Simulation summary

Calculations on P2Te2S in R-3m with rev-vdW-DF2 yield a unit-cell volume (hexagonal axes, Z = 3) of 348.3 Å³.
With PET-OMat-S+D3(BJ) (machine-learned potential), we obtain for AlGa2InP4 in P3m1 a cell volume (8 atoms) of 172.0 Å³.